Computed values

Mn2Se2O7 (space group C2, No. 5)
functional: HSE06
magnetic moment: 0.00 μB per formula unit

FeHfNS2 (space group P-1)
functional: r2SCAN+rVV10
magnetic moment: 0.00 μB per formula unit

Al3O4(OH) (space group P1, No. 1)
functional: r2SCAN
magnetic moment: 0.00 μB per formula unit

RbLaSe2 (space group R-3m)
functional: r2SCAN+rVV10
magnetic moment: 0.00 μB per formula unit